Computed values

EuCdPb (P63mc), dilute Al solute | DFT-r2SCAN (remark: it replaces Pb; with a chemical potential of -0.78 eV for the replaced atom) | E_sol relative to the pure solute element -0.31 eV
In–Si–Al–Zn–O glass (21.2 at.% In, 9.7 at.% Si, 5 at.% Al, 2.7 at.% Zn and 61.4 at.% O) | r2SCAN+rVV10 (remark: a learned potential made the glass) | specific heat capacity in the harmonic approximation at 500 K 0.539 kJ/(kg K) | specific heat capacity in the harmonic approximation at 600 K 0.561 kJ/(kg K)
Ti2Pd3In (P-3m1) | DFT-r2SCAN | ⟨ε_2^inter⟩ (800–2500 nm) 39
Sc5SnTe5 (#12) | r2SCAN+rVV10 | incompressibility 57 GPa
C12H14N2O (#4) | r2SCAN+rVV10 | electron DOS effective mass 6.3 m_0 | conduction band effective density of states N_c at 300 K 4e+20 per cm³ | energy offset of the second conduction band from the first 0.00 eV | hole effective mass 18 m_0 | density-of-states mass m_d* for holes 12 m_0 | VB effective density of states at 300 K 1e+21 per cm³
ordered FeAs0.5P1.5 (#6) | DFT-r2SCAN | incompressibility 177 GPa
Ba2Pd2Sn (#15) | DFT-r2SCAN | ω_p 2.22 eV | rms band velocity at the Fermi level 2.83 ×10⁵ m/s | ρ_0λ product 31.1 ×10⁻¹⁶ Ω m² | ħω_p,min 1.71 eV | highest plasma frequency ω_p in any direction 2.59 eV | electrical resistivity times electron mean free path (ρ·λ) for transport along the best axis 25.0 ×10⁻¹⁶ Ω m²
Hf6PSi2 (#189) | DFT-r2SCAN | optical dielectric constant (real part, 633 nm) 1.3 | Im(ε) at 633 nm 32
MnNi6Sn (P-6m2), 119Sn Mössbauer spectrum | DFT-r2SCAN | δ(Sn) relative to CaSnO3 or SnO2 1.29 mm/s | nuclear quadrupole splitting of Sn -0.05 mm/s | V_zz(Sn) 0.59 ×10²¹ V/m² | EFG asymmetry parameter η at the Sn site 0.00
BaIrO6Sb (#149) | vdW-DF-cx | maximum local spin moment 1.092 μB
HgCdTe2(001) [P-4m2] [zincblende (100)]/CdZnTe2(001) [P-4m2] [zincblende (100)] interface, fit 2 | r2SCAN+rVV10 with HSE06 band edges | VBM of HgCdTe2 relative to CdZnTe2 0.122 eV | CBM of HgCdTe2 relative to CdZnTe2 -0.974 eV
Fe3Ge (Pm-3m), dilute As solute | DFT-r2SCAN (remark: it replaces Ge; with a chemical potential of -0.2 eV for the replaced atom) | E_sol relative to the pure solute element -0.09 eV
C7NbSc12 (#148) | DFT-r2SCAN | elastic shear modulus 78.9 GPa | Young's modulus 190 GPa | Poisson's ratio 0.20 | crystal density 3.60 g/cm3 | inverse volume compressibility 106 GPa | elastic anisotropy index Aᵁ 0.03
Pb3SnTe4 (Pm-3m), holes | HSE06 with spin–orbit coupling | Seebeck coefficient at 300 K and a carrier concentration of 1e+18 cm⁻³ 13 μV/K | Seebeck coefficient at 300 K and a carrier concentration of 1e+19 cm⁻³ 41 μV/K | Seebeck coefficient at 300 K and a carrier concentration of 1e+20 cm⁻³ 46 μV/K | Seebeck coefficient at 300 K and a carrier concentration of 1e+21 cm⁻³ 42 μV/K
Na2Se4TbY (#10) | r2SCAN+rVV10 | hole effective mass along [010] 0.58 m_0 | effective hole mass parallel to a 0.58 m_0 | hole effective mass perpendicular to the ab plane 2.4 m_0
Ge2Ho2Rh (#12) | DFT-r2SCAN | single-crystal elastic constant C46 9.9 GPa
NbO4Sc (#88) | PET-OMAD-S (machine-learned potential) | lowest ω_opt(Γ) (< 0 if imaginary) 102.9 cm⁻¹
Ti6Ni16Ge7 (Fm-3m) | DFT-r2SCAN | PDOS(E_F) of titanium 3d orbitals per eV per atom of Ti 0.88 | PDOS(E_F) of nickel 3d orbitals per eV per atom of Ni 0.52 | PDOS(E_F) of germanium 4s orbitals per eV per atom of Ge 0.024 | PDOS(E_F) of germanium 4p orbitals per eV per atom of Ge 0.28
Ni4PdPt (#216) | DFT-PBEsol | lowest ω_opt(Γ) (< 0 if imaginary) 26.20 cm⁻¹
SrIn4Ge2 (Cmmm) | DFT-r2SCAN | optical dielectric constant (real part, 633 nm) -17 | Im(ε) at 633 nm 27
BaSi2O5 (Pnma) | DFT-r2SCAN | calculated band gap E_g 5.50 eV
1T-SSeTi (#156) | r2SCAN+rVV10 | interband part of Im ε(ω) at a photon energy of 0.5 eV 8.0 | interband part of Im ε(ω) at a photon energy of 0.75 eV 10 | interband part of Im ε(ω) at a photon energy of 1 eV 10 | interband part of Im ε(ω) at a photon energy of 1.25 eV 12 | interband part of Im ε(ω) at a photon energy of 1.5 eV 23 | interband part of Im ε(ω) at a photon energy of 2 eV 12
zeta-C3Ta4 (#166) | DFT-r2SCAN | c33 550.9 GPa | c44 172.7 GPa | ν (Hill average) 0.245 | polycrystalline longitudinal sound velocity 6.116 km s⁻¹ | isotropic aggregate V_S 3.556 km s⁻¹ | elastic Debye temperature θ_D 509.2 K
face-centered cubic Li | DFT-r2SCAN | incompressibility 13 GPa; vs lab value: Li (phase not stated): bulk modulus 12 GPa (single crystal, 195 K, single-crystal elastic constants)
MgMoO6Ta (#102) | r2SCAN+U | incompressibility 195 GPa
ordered Ba0.5Sr0.5CuGe (#164) | DFT-r2SCAN | elastic shear modulus 24.5 GPa | Young's modulus 63.9 GPa | Poisson's ratio 0.30 | crystal density 5.59 g/cm3 | inverse volume compressibility 53.5 GPa | elastic anisotropy index Aᵁ 0.29
Ag3Y2Zn (#25) | DFT-r2SCAN | average QTAIM charge of Y 1.66 e | average QTAIM charge of Ag -0.93 e | average QTAIM charge of Zn -0.53 e
crystalline MoRu/a-HfO2 gate stack, with 7 O/nm² at the interface | DFT-r2SCAN (remark: a learned potential made the glass; this method failed its lab check) | gate electrode EWF 4.849 eV
S6Sb3V (#11) | r2SCAN+rVV10 | crystal density 4.28 g/cm3 | ΔE vs. competing phases 39 meV/atom | energy of cohesion 3.70 eV per atom
MoPd2Zn (#123) | DFT-r2SCAN | absorption cross section per particle volume (C_abs/V) for a small sphere immersed in water, 400 to 700 nm 11 μm²/μm³ | absorption cross section per particle volume (C_abs/V) for a small sphere immersed in water, 700 to 1350 nm 3.8 μm²/μm³
hP16-B3W | DFT-r2SCAN | optical dielectric constant (real part, 633 nm) 6.7 | Im(ε) at 633 nm 20
Cu5GeP (#123) | DFT-r2SCAN | occupation n_3p per P atom 4.3 | E_F-referenced center of mass of the occupied P 3p partial DOS -5.00 eV